Computed values

Calculations on NbHfCSi in Pmn2_1 with optB88-vdW (remark: doubtful: it includes the strain energy of another functional's geometry) yield an energy of formation of -0.48 eV per atom.

Calculations on Ba4AuN in Cmcm with r²SCAN yield an energy of formation of -0.55 eV per atom.

Calculations on PtTl2As4Se8 in P-1 with r2SCAN+rVV10 yield an energy of formation of -0.24 eV per atom.

Calculations on TaWNi6 in Pmm2 with r²SCAN yield an energy of formation of -0.21 eV per atom.

With r2SCAN+rVV10, we obtain for PbCa3Po4 in Pmmm an energy of formation of -1.29 eV per atom.

Calculations on LaNa2Cs3Cl9 in P-3m1 with r2SCAN+rVV10 yield an energy of formation of -2.23 eV per atom.

In experiments on InCuSe2 (I-42d), the formation enthalpy is -200 kJ/mol, or -0.52 eV/atom. With GGA-PBEsol, we obtain for InCuSe2 in P-4m2 an energy of formation of -0.41 eV per atom.

Calculations on ordered InP0.875As0.125 in F-43m with LDA (remark: doubtful: it includes the strain energy of another functional's geometry) yield an energy of formation of -0.21 eV per atom.

Calculations on PtRu5 in P-62m with LDA yield an energy of formation of 0.00 eV per atom.

Calculations on Ni2YP2 in P4/nmm with rMS-RPBEl yield an energy of formation of -0.99 eV per atom.

With r²SCAN, we obtain for SnNa2BrCl3 in Imm2 an energy of formation of -1.58 eV per atom.

Calculations on Ag3Ca5 in I4/mcm with r²SCAN yield an energy of formation of -0.26 eV per atom.

Calculations on ZrHfZn4 in F-43m with r2SCAN+rVV10 yield an energy of formation of -0.30 eV per atom.

Calculations on Zn3Ta in I4/mmm with MACE-MPA-0 (machine-learned potential) yield an energy of formation of 0.04 eV per atom.

With r²SCAN, we obtain for GaBAl4N6 in Cm an energy of formation of -1.26 eV per atom.

With r²SCAN, we obtain for Nb5SiAs2 in I4/mcm an energy of formation of -0.69 eV per atom.

Calculations on PdAgBr5 in C2/c with r2SCAN+rVV10 yield an energy of formation of -0.30 eV per atom.

With r²SCAN, we obtain for Al3Ni12W in P4/mmm an energy of formation of -0.34 eV per atom.

Calculations on PtRe2Se2Te4 in P-6m2 with PET-OMat-S (machine-learned potential) (remark: doubtful: it includes the strain energy of another functional's geometry) yield an energy of formation of 0.12 eV per atom.

With r²SCAN, we obtain for Zr2AcF11 in Ibam an energy of formation of -4.19 eV per atom.

With LDA, we obtain for CuCsFr2F6 in Fm-3m (remark: doubtful: it includes the strain energy of another functional's geometry) an energy of formation of -2.43 eV per atom.

Calculations on NbNa2O3F in P4/nmm with r²SCAN yield an energy of formation of -2.75 eV per atom.

With HSE, we obtain for chalcopyrite InGaP2 in I-42d (remark: doubtful: it includes the strain energy of another functional's geometry) an energy of formation of -0.41 eV per atom.

With r²SCAN, we obtain for Ni12LiO13 in C2/m an energy of formation of -1.22 eV per atom.